Simulation summary

Task: estimate the r2SCAN meta-GGA result for MnRu [Pm-3m].
Answer: average spin moment per Mn atom including induced moments 3.13 Bohr magnetons

Q: What does HSE06 hybrid DFT give for Ba2O(OH)2 [C2/m]?
A: The computed energy band gap is 4.4 eV.

Task: estimate the r²SCAN with HSE06 band edges result for S_F in Ca5(BO3)3F [Cm].
Answer: ZPL energy for electron capture by the 0 charge state 4.32 eV, Franck-Condon shift dFC for capture of an electron by a center of charge 0 1.12 eV, mean energy of the phonons coupled to electron capture by a center of charge 0 59 meV, Huang–Rhys factor S (lower bound, electron capture, q = 0) 19.0, classical electron capture barrier for charge state 0 2.30 eV and emission maximum assuming radiative electron capture by a center of charge 0 3.20 eV

Q: What does HSE06 hybrid DFT give for Cs3RbPb5Po(CO3)4F4 [R3m]?
A: The computed energy band gap is 2.4 eV.

Task: estimate the r²SCAN+rVV10 result for K2SnSbH [P21/m].
Answer: hole effective mass at 4° from the c axis 0.23 mₑ, hole effective mass at 4° from the a* axis 1.2 mₑ and mh* along b 1.3 mₑ

Task: estimate the DFT-LDA result for Ni3Au [C2/m].
Answer: net magnetization 0.4 μB per atom
When Ni0.75Au0.25 (alloy, Fm-3m) is measured, the saturation moment per atom is 0.32 μB (quenched solid solution, from saturation magnetisation extrapolated to 0 K).

Task: estimate the r2SCAN meta-GGA result for TiMnIrAl [I-4m2].
Answer: cell volume per atom 14 Å^3/atom

Q: What does r2SCAN meta-GGA give for LaTiGe3 [P63/mmc]?
A: The plasma energy is 2.74 eV, the RMS Fermi velocity is 4.78 ×10⁵ m/s, the bulk resistivity × electron mean free path is 34.7 ×10⁻¹⁶ Ω m², the ωp,min is 2.70 eV, the Drude plasma energy (maximum over directions) is 2.82 eV and the product of resistivity and electron mean free path along the most favourable axis is 31.2 ×10⁻¹⁶ Ω m².